Simulation summary

* Hg3Cd3P2Cl6 (P-3m1): r2SCAN+rVV10 E_above_hull 20 meV atom⁻¹, E_coh 2.41 eV per atom, theoretical density 5.54 g/cm³, formation energy with SOC -0.904 eV per atom
* V12MoAu3 (Pmmm): r2SCAN N_3d(EF) of V in states/(eV·V atom) 1.23, N_4d(EF) of Mo in states/(eV·Mo atom) 0.45, N_5d(EF) of Au in states/(eV·Au atom) 0.24
* Ag2HgSnSe2S2 (Fmm2): r2SCAN+rVV10 average second-order on-site IFC of Ag atoms 51 N/m, average second-order on-site IFC of Hg atoms 61 N/m, average second-order on-site IFC of Sn atoms 193 N/m, average second-order on-site IFC of Se atoms 114 N/m, average second-order on-site IFC of S atoms 121 N/m
* PbTe2 (Pa-3): r2SCAN+rVV10 volume per atom 37.8 A^3/atom